Simulation summary

CuBTe2 [I-42d], carriers: holes by a thermal average over PBEsol's bands (fitted to HSE06's, with spin-orbit coupling) → holes' conductivity mass on HSE06's bands 0.336 mₑ